DFT results

compound; symmetry; theory; smallest first-neighbour distance of zirconium [Å]; longest center-to-vertex distance in the Zr coordination polyhedron [Å]
monoclinic calcium zirconium cobalt silicide CaZrCo4Si4; C2/m; PBEsol; 2.895; 3.077